With r²SCAN, we obtain for Hf5Rh6Au (Immm, orthorhombic) an intraband plasma frequency of 3.74 eV, an RMS Fermi velocity of 4.36 ×10⁵ m/s, an interconnect figure of merit ρλ of 16.2 ×10⁻¹⁶ Ω m², a minimum plasma frequency of 2.86 eV, a Drude plasma energy (maximum over directions) of 4.88 eV and a product of bulk resistivity and mean free path (ρ0λ) along the optimal axis of 9.79 ×10⁻¹⁶ Ω m². Calculations on Rb2CrBr6 (Fm-3m, cubic) with r²SCAN+U+rVV10 yield an intraband plasma frequency of 1.70 eV, an RMS Fermi velocity of 2.13 ×10⁵ m/s and an interconnect figure of merit ρλ of 36.9 ×10⁻¹⁶ Ω m². With r²SCAN, we obtain for Ni3RhSi2 (Pmc21, orthorhombic) an intraband plasma frequency of 2.91 eV, an RMS Fermi velocity of 3.54 ×10⁵ m/s, an interconnect figure of merit ρλ of 22.6 ×10⁻¹⁶ Ω m², a minimum plasma frequency of 2.11 eV, a Drude plasma energy (maximum over directions) of 3.58 eV and a product of bulk resistivity and mean free path (ρ0λ) along the optimal axis of 16.1 ×10⁻¹⁶ Ω m². Calculations on Sc3Ru3Sn2Si (P-62m, hexagonal) with r²SCAN yield an intraband plasma frequency of 2.82 eV, an RMS Fermi velocity of 4.48 ×10⁵ m/s, an interconnect figure of merit ρλ of 28.9 ×10⁻¹⁶ Ω m², a minimum plasma frequency of 0.54 eV, a Drude plasma energy (maximum over directions) of 4.82 eV and a product of bulk resistivity and mean free path (ρ0λ) along the optimal axis of 9.89 ×10⁻¹⁶ Ω m². Calculations on MnPdAu2 (I-4m2) with r²SCAN yield an intraband plasma frequency of 6.32 eV, an RMS Fermi velocity of 9.49 ×10⁵ m/s, an interconnect figure of merit ρλ of 12.3 ×10⁻¹⁶ Ω m², a minimum plasma frequency of 5.64 eV, a Drude plasma energy (maximum over directions) of 7.49 eV and a product of bulk resistivity and mean free path (ρ0λ) along the optimal axis of 8.44 ×10⁻¹⁶ Ω m². Calculations on Ag2AsO4 (Fddd, orthorhombic) with r²SCAN yield an intraband plasma frequency of 1.22 eV, an RMS Fermi velocity of 1.67 ×10⁵ m/s, an interconnect figure of merit ρλ of 60.9 ×10⁻¹⁶ Ω m², a minimum plasma frequency of 0.62 eV, a Drude plasma energy (maximum over directions) of 1.61 eV and a product of bulk resistivity and mean free path (ρ0λ) along the optimal axis of 38.5 ×10⁻¹⁶ Ω m². Calculations on Ba2MgAg6Al (R-3m, rhombohedral) with r²SCAN yield an intraband plasma frequency of 3.55 eV, an RMS Fermi velocity of 5.06 ×10⁵ m/s, an interconnect figure of merit ρλ of 21.2 ×10⁻¹⁶ Ω m², a minimum plasma frequency of 2.84 eV, a Drude plasma energy (maximum over directions) of 3.85 eV and a product of bulk resistivity and mean free path (ρ0λ) along the optimal axis of 18.4 ×10⁻¹⁶ Ω m². With r²SCAN, we obtain for Ba2Rh3Sn5 (Ibam, orthorhombic) an intraband plasma frequency of 2.51 eV, an RMS Fermi velocity of 3.25 ×10⁵ m/s, an interconnect figure of merit ρλ of 27.4 ×10⁻¹⁶ Ω m², a minimum plasma frequency of 2.19 eV, a Drude plasma energy (maximum over directions) of 2.79 eV and a product of bulk resistivity and mean free path (ρ0λ) along the optimal axis of 22.7 ×10⁻¹⁶ Ω m². With r²SCAN, we obtain for AgCrO4 (Cmcm, orthorhombic) an intraband plasma frequency of 0.29 eV, an RMS Fermi velocity of 1.03 ×10⁵ m/s, an interconnect figure of merit ρλ of 640 ×10⁻¹⁶ Ω m², a minimum plasma frequency of 0.20 eV, a Drude plasma energy (maximum over directions) of 0.36 eV and a product of bulk resistivity and mean free path (ρ0λ) along the optimal axis of 447 ×10⁻¹⁶ Ω m². Calculations on titanium monoaluminide (TiAl) (Cmcm, orthorhombic) with r²SCAN yield an intraband plasma frequency of 4.14 eV, an RMS Fermi velocity of 3.86 ×10⁵ m/s, an interconnect figure of merit ρλ of 11.7 ×10⁻¹⁶ Ω m², a minimum plasma frequency of 3.04 eV, a Drude plasma energy (maximum over directions) of 5.47 eV and a product of bulk resistivity and mean free path (ρ0λ) along the optimal axis of 7.01 ×10⁻¹⁶ Ω m². With r²SCAN, we obtain for Ta6NbMo2 (C2/m) an intraband plasma frequency of 5.42 eV, an RMS Fermi velocity of 4.51 ×10⁵ m/s, an interconnect figure of merit ρλ of 8.09 ×10⁻¹⁶ Ω m², a minimum plasma frequency of 4.24 eV, a Drude plasma energy (maximum over directions) of 6.97 eV and a product of bulk resistivity and mean free path (ρ0λ) along the optimal axis of 4.91 ×10⁻¹⁶ Ω m². With r²SCAN+U, we obtain for CrV2O6 (P42/mnm, tetragonal) an intraband plasma frequency of 0.50 eV, an RMS Fermi velocity of 1.18 ×10⁵ m/s, an interconnect figure of merit ρλ of 254 ×10⁻¹⁶ Ω m², a minimum plasma frequency of 0.43 eV, a Drude plasma energy (maximum over directions) of 0.61 eV and a product of bulk resistivity and mean free path (ρ0λ) along the optimal axis of 179 ×10⁻¹⁶ Ω m². With r²SCAN, we obtain for Sc3Ru3SiP2 (P-62m) an intraband plasma frequency of 3.93 eV, an RMS Fermi velocity of 5.78 ×10⁵ m/s, an interconnect figure of merit ρλ of 19.4 ×10⁻¹⁶ Ω m², a minimum plasma frequency of 1.23 eV, a Drude plasma energy (maximum over directions) of 6.58 eV and a product of bulk resistivity and mean free path (ρ0λ) along the optimal axis of 7.20 ×10⁻¹⁶ Ω m². Calculations on Ba2MgGa2 (C2/m) with r²SCAN yield an intraband plasma frequency of 2.13 eV, an RMS Fermi velocity of 2.91 ×10⁵ m/s, an interconnect figure of merit ρλ of 33.0 ×10⁻¹⁶ Ω m², a minimum plasma frequency of 1.77 eV, a Drude plasma energy (maximum over directions) of 2.37 eV and a product of bulk resistivity and mean free path (ρ0λ) along the optimal axis of 28.2 ×10⁻¹⁶ Ω m². Calculations on HfIr2Si2 (P4/nmm, tetragonal) with r²SCAN yield an intraband plasma frequency of 3.94 eV, an RMS Fermi velocity of 4.38 ×10⁵ m/s, an interconnect figure of merit ρλ of 16.1 ×10⁻¹⁶ Ω m², a minimum plasma frequency of 3.08 eV, a Drude plasma energy (maximum over directions) of 4.31 eV and a product of bulk resistivity and mean free path (ρ0λ) along the optimal axis of 14.1 ×10⁻¹⁶ Ω m². Calculations on YMgIr (Pnma, orthorhombic) with r²SCAN yield an intraband plasma frequency of 3.58 eV, an RMS Fermi velocity of 4.97 ×10⁵ m/s, an interconnect figure of merit ρλ of 21.1 ×10⁻¹⁶ Ω m², a minimum plasma frequency of 3.41 eV, a Drude plasma energy (maximum over directions) of 3.84 eV and a product of bulk resistivity and mean free path (ρ0λ) along the optimal axis of 16.5 ×10⁻¹⁶ Ω m². With r²SCAN+rVV10, we obtain for SrAuVTe3 (P21/m) an intraband plasma frequency of 1.22 eV, an RMS Fermi velocity of 1.63 ×10⁵ m/s, an interconnect figure of merit ρλ of 59.2 ×10⁻¹⁶ Ω m², a minimum plasma frequency of 0.86 eV, a Drude plasma energy (maximum over directions) of 1.57 eV and a product of bulk resistivity and mean free path (ρ0λ) along the optimal axis of 39.4 ×10⁻¹⁶ Ω m². With r²SCAN, we obtain for Sr2Ag6P5 (I4/mmm, tetragonal) an intraband plasma frequency of 2.92 eV, an RMS Fermi velocity of 5.94 ×10⁵ m/s, an interconnect figure of merit ρλ of 35.8 ×10⁻¹⁶ Ω m², a minimum plasma frequency of 2.55 eV, a Drude plasma energy (maximum over directions) of 3.09 eV and a product of bulk resistivity and mean free path (ρ0λ) along the optimal axis of 32.6 ×10⁻¹⁶ Ω m². With r²SCAN+rVV10, we obtain for beta-PdBi2 an intraband plasma frequency of 6.46 eV, an RMS Fermi velocity of 9.76 ×10⁵ m/s, an interconnect figure of merit ρλ of 12.2 ×10⁻¹⁶ Ω m², a minimum plasma frequency of 5.67 eV, a Drude plasma energy (maximum over directions) of 6.82 eV and a product of bulk resistivity and mean free path (ρ0λ) along the optimal axis of 11.3 ×10⁻¹⁶ Ω m². With r²SCAN, we obtain for LaPt3 (R-3m, rhombohedral) an intraband plasma frequency of 2.72 eV, an RMS Fermi velocity of 2.57 ×10⁵ m/s, an interconnect figure of merit ρλ of 19.0 ×10⁻¹⁶ Ω m², a minimum plasma frequency of 2.17 eV, a Drude plasma energy (maximum over directions) of 2.95 eV and a product of bulk resistivity and mean free path (ρ0λ) along the optimal axis of 16.3 ×10⁻¹⁶ Ω m². With r²SCAN, we obtain for LaYbOs2Si2 (P4mm, tetragonal) an intraband plasma frequency of 2.67 eV, an RMS Fermi velocity of 2.83 ×10⁵ m/s, an interconnect figure of merit ρλ of 20.4 ×10⁻¹⁶ Ω m², a minimum plasma frequency of 2.56 eV, a Drude plasma energy (maximum over directions) of 2.88 eV and a product of bulk resistivity and mean free path (ρ0λ) along the optimal axis of 17.3 ×10⁻¹⁶ Ω m². Calculations on Cu3Au7Al2 (P-1, triclinic) with r²SCAN yield an intraband plasma frequency of 5.77 eV, an RMS Fermi velocity of 9.02 ×10⁵ m/s, an interconnect figure of merit ρλ of 13.9 ×10⁻¹⁶ Ω m², a minimum plasma frequency of 4.64 eV, a Drude plasma energy (maximum over directions) of 6.31 eV and a product of bulk resistivity and mean free path (ρ0λ) along the optimal axis of 11.6 ×10⁻¹⁶ Ω m². Calculations on Ta2NiGe (P-1, triclinic) with r²SCAN yield an intraband plasma frequency of 2.69 eV, an RMS Fermi velocity of 2.52 ×10⁵ m/s, an interconnect figure of merit ρλ of 18.7 ×10⁻¹⁶ Ω m², a minimum plasma frequency of 2.46 eV, a Drude plasma energy (maximum over directions) of 3.01 eV and a product of bulk resistivity and mean free path (ρ0λ) along the optimal axis of 15.3 ×10⁻¹⁶ Ω m². With r²SCAN, we obtain for TiRuIrPt (Pmmm, orthorhombic) an intraband plasma frequency of 5.74 eV, an RMS Fermi velocity of 4.70 ×10⁵ m/s, an interconnect figure of merit ρλ of 7.91 ×10⁻¹⁶ Ω m², a minimum plasma frequency of 4.90 eV, a Drude plasma energy (maximum over directions) of 6.28 eV and a product of bulk resistivity and mean free path (ρ0λ) along the optimal axis of 7.08 ×10⁻¹⁶ Ω m². Calculations on Zr9Ni2P4 (P4/mbm, tetragonal) with r²SCAN yield an intraband plasma frequency of 2.15 eV, an RMS Fermi velocity of 1.82 ×10⁵ m/s, an interconnect figure of merit ρλ of 21.1 ×10⁻¹⁶ Ω m², a minimum plasma frequency of 1.80 eV, a Drude plasma energy (maximum over directions) of 2.73 eV and a product of bulk resistivity and mean free path (ρ0λ) along the optimal axis of 13.6 ×10⁻¹⁶ Ω m². With r²SCAN, we obtain for MnPt6Sb (P4/mmm, tetragonal) an intraband plasma frequency of 2.76 eV, an RMS Fermi velocity of 3.16 ×10⁵ m/s, an interconnect figure of merit ρλ of 22.7 ×10⁻¹⁶ Ω m², a minimum plasma frequency of 1.71 eV, a Drude plasma energy (maximum over directions) of 3.16 eV and a product of bulk resistivity and mean free path (ρ0λ) along the optimal axis of 17.8 ×10⁻¹⁶ Ω m². Calculations on Sr5Si6 (Cmmm, orthorhombic) with r²SCAN yield an intraband plasma frequency of 2.63 eV, an RMS Fermi velocity of 3.77 ×10⁵ m/s, an interconnect figure of merit ρλ of 30.3 ×10⁻¹⁶ Ω m², a minimum plasma frequency of 1.48 eV, a Drude plasma energy (maximum over directions) of 3.86 eV and a product of bulk resistivity and mean free path (ρ0λ) along the optimal axis of 15.6 ×10⁻¹⁶ Ω m². Calculations on V5As (Cmmm) with r²SCAN yield an intraband plasma frequency of 3.32 eV, an RMS Fermi velocity of 3.25 ×10⁵ m/s, an interconnect figure of merit ρλ of 15.2 ×10⁻¹⁶ Ω m², a minimum plasma frequency of 3.09 eV, a Drude plasma energy (maximum over directions) of 3.69 eV and a product of bulk resistivity and mean free path (ρ0λ) along the optimal axis of 12.1 ×10⁻¹⁶ Ω m². With r²SCAN, we obtain for SrAg10Zn2 (Fmmm, orthorhombic) an intraband plasma frequency of 5.57 eV, an RMS Fermi velocity of 8.68 ×10⁵ m/s, an interconnect figure of merit ρλ of 14.5 ×10⁻¹⁶ Ω m², a minimum plasma frequency of 5.26 eV, a Drude plasma energy (maximum over directions) of 5.97 eV and a product of bulk resistivity and mean free path (ρ0λ) along the optimal axis of 12.9 ×10⁻¹⁶ Ω m². With r²SCAN, we obtain for Co2FeGa (Fm-3m, cubic) an intraband plasma frequency of 5.96 eV, an RMS Fermi velocity of 6.80 ×10⁵ m/s, an interconnect figure of merit ρλ of 11.1 ×10⁻¹⁶ Ω m² and a degree of transport spin polarisation of 92 %. Calculations on LaRh2B2N (I4/mmm, tetragonal) with r²SCAN yield an intraband plasma frequency of 4.26 eV, an RMS Fermi velocity of 7.62 ×10⁵ m/s, an interconnect figure of merit ρλ of 21.0 ×10⁻¹⁶ Ω m², a minimum plasma frequency of 4.14 eV, a Drude plasma energy (maximum over directions) of 4.49 eV and a product of bulk resistivity and mean free path (ρ0λ) along the optimal axis of 18.9 ×10⁻¹⁶ Ω m². With r²SCAN, we obtain for Y2NiIn3 (Pmm2, orthorhombic) an intraband plasma frequency of 4.06 eV, an RMS Fermi velocity of 5.13 ×10⁵ m/s, an interconnect figure of merit ρλ of 16.4 ×10⁻¹⁶ Ω m², a minimum plasma frequency of 2.57 eV, a Drude plasma energy (maximum over directions) of 5.60 eV and a product of bulk resistivity and mean free path (ρ0λ) along the optimal axis of 9.00 ×10⁻¹⁶ Ω m².